DFT results

intermetallic SrCu₄In₂ [I4/mcm] was studied in DFT-r2SCAN, where its reflectance at 450 nm equals 54 %, its reflectance at 550 nm equals 55 %, its reflectance at 633 nm equals 49 % and its reflectance at 650 nm equals 50 %.
Within PBEsol+D3(BJ), the (100) surface of K2CN2 [C2/m] (10.9 Å film) (remark: doubtful: it includes the strain energy of another functional's geometry) is found to have an E_surf of 0.69 J/m2.
Within DFT-r2SCAN, CuTi₆N₄ (copper titanium nitride) [Cmcm] is found to have an average QTAIM charge of Cu of -1.76 e, an average QTAIM charge of Ti of 1.54 e and an average QTAIM charge of N of -1.87 e.
Na₃Mn₂Te₄ (sodium manganese telluride) [C2/c] was studied in DFT-HSE06, where its theoretical VBM–CBM gap equals 0.00 eV.
AlMoSiN [P63mc] was studied in HISS, where its theoretical VBM–CBM gap equals 0.00 eV.
Within PET-OMat-S (machine-learned potential), SrPdSn₂Si (strontium palladium tin silicide) [I4mm] is found to have a V/N of 24.0 Å3/atom.
Within r²SCAN+SOC, Ge2As2Se5 [P-3m1] (remark: The undoped crystal's own electrons and holes change the coefficient by 10 μV/K or more up to 10¹⁹ per cm³ at 600 K and up to 10¹⁹ at 900 K, and the second set's often at heavier doping and lower temperature too. Those values hang on the gap, and on giving electrons and holes the same relaxation time. r2SCAN usually makes a gap too narrow. HSE06 gives these bands a gap of 0.70 eV) is found to have an intrinsic thermopower at 300 K of -80 μV K⁻¹.
Within DFT-r2SCAN, intermetallic V₆MoFe [Cmmm] is found to have an ε″ (interband, 0.5 eV) of 93, an ε″ (interband, 0.75 eV) of 66, an ε″ (interband, 1 eV) of 49, an ε″ (interband, 1.25 eV) of 37, an ε″ (interband, 1.5 eV) of 33 and an ε″ (interband, 2 eV) of 27.
The 189Os nuclear gamma resonance (NGR) spectrum of Fr₄OsO₆ (francium osmium oxide) [R-3c] was studied in DFT-r2SCAN, where its Os isomer shift relative to a ¹⁸⁹Ir source equals -2.60 mm/s.
intermetallic MgLaScCd [F-43m] (uniaxial strain ε = +2% along [100]) was studied in DFT-HSE06 (remark: without LO-TO splitting), where its highest-frequency Γ mode without LO–TO splitting equals 215 cm^-1.
C₆H₁₆CaN₁₄O₁₀ [P-1] was studied in r²SCAN+rVV10, where its effective mass of holes at 5° to the a-axis equals 1.1 m_e, its hole mass 11° off the (010) normal equals 9.2 m_e and its m* of holes at 11° from the c-axis equals 28 m_e.
HgRhF₆ (mercury rhodium fluoride) [R-3] was studied in DFT-r2SCAN, where its electron density-of-states effective mass equals 12 m_e, its effective density of states for electrons at T = 300 K equals 1e+21 cm^-3, its gap to the next-higher conduction band in the same spin channel equals 1.59 eV, its valence-band hole effective mass equals 11 m_e, its hole DOS effective mass equals 16 m_e and its hole effective density of states (Nv) at 300 K equals 1.7e+21 cm^-3.
In on Se's site in ScInSe2 [R3m] (site 3a at 0 0 0.6) was studied in r²SCAN+rVV10 with HSE06 band edges (remark: further charges may be stable), where its (-1/-3) defect level above the top of the valence band equals 0.10 eV and its (-1/-3) defect level below the bottom of the conduction band equals 0.29 eV.
Within r²SCAN+SOC, holes in Sr₂Sc₂O₅ (strontium scandium oxide) [C2/m] is found to have a Seebeck coefficient S at T = 900 K and doping concentration 1e+18 cm⁻³ of 804 μV K⁻¹, a Seebeck coefficient S at T = 900 K and doping concentration 1e+19 cm⁻³ of 606 μV K⁻¹, a Seebeck coefficient S at T = 900 K and doping concentration 1e+20 cm⁻³ of 409 μV K⁻¹ and a Seebeck coefficient S at T = 900 K and doping concentration 1e+21 cm⁻³ of 218 μV K⁻¹.
Within DFT-HSE06, La on Al's site next to interstitial Cu in alpha-Al2O3 [R-3c] is found to have a binding energy for La_{Al} (q = 0) + Cuᵢ (q = +3) → (La_{Al}–Cuᵢ) (q = +3) (energy cost of separating the pair) of 0.40 eV and a binding energy for La_{Al} (q = 0) + Cuᵢ (q = +1) → (La_{Al}–Cuᵢ) (q = +1) (energy cost of separating the pair) of 0.33 eV.
Within r²SCAN+rVV10, AgRe₂O₈ (silver rhenium oxide) [P-1] is found to have a principal component of the electric field gradient at the silver site of -12.5 ×10²¹ V/m², an asymmetry parameter η of the Ag EFG tensor of 0.07, a principal component of the electric field gradient at the rhenium site of 4.68 ×10²¹ V/m², an asymmetry parameter η of the Re EFG tensor of 0.84, a modulus of the rhenium nuclear quadrupole coupling e²Qq/h of 220 MHz and a Re NQR frequency ν_NQR (highest line) of 59.6 MHz.